MgSiN2 [R-3m] was studied in MACE-MPA-0 (machine-learned potential), where its cell volume V (hexagonal axes, Z = 3) equals 103.9 Å³.

AgSi2As3 [#9] was studied in DFT (PBEsol), where its unit-cell volume equals 531.0 Å³, its number of atoms in the cell equals 24 and its volume per atom equals 22.12 Å³.

K2SrP2O6 [#12] was studied in r2SCAN meta-GGA, where its unit cell volume (Z = 2) equals 348.9 Å³.

Within DFT (PBEsol), RuPd3 intermetallic [#221] is found to have a volume of the conventional unit cell of 56.88 Å³, a number of atoms in the cell of 4 and a volume per atom of 14.22 Å³.

Within MACE-MPA-0 (machine-learned potential), the potassium sodium selenide KNaSe [#62] is found to have a unit cell volume (Z = 4) of 343.5 Å³ and a volume per atom of 28.62 Å³.

the vanadium molybdenum carbide VMoC2 [#123] was studied in DFT (PBE), where its volume of the conventional unit cell equals 39.08 Å³ and its number of atoms in the cell equals 4.

Within DFT (PBEsol), Ba2InNbO6 [P4/mmm] is found to have a unit cell volume of 142.4 Å³ and a number of atoms in the cell of 10.

the strontium magnesium fluoride SrMgF4 [#88] was studied in r2SCAN meta-GGA, where its volume of the unit cell (24 atoms) equals 339.4 Å³ and its volume per atom equals 14.14 Å³.

the strontium iridium copper carbide Sr2IrCuC [#123] was studied in r2SCAN meta-GGA, where its cell volume V equals 114.2 Å³, its number of atoms in the cell equals 5 and its volume per atom equals 22.85 Å³.

Ta2AuMg intermetallic [#123] was studied in rVV10, where its unit cell volume (Z = 1) equals 74.36 Å³.

Within DFT (PBEsol), the calcium magnesium mercury phosphide Ca2MgHgP4 [#119] is found to have a cell volume of 319.7 Å³ and a number of formula units Z of 2.

Within r2SCAN meta-GGA, Pb2SnSTe2 [I4/mmm] is found to have a volume of the unit cell of 381.6 Å³ and a number of formula units Z of 2.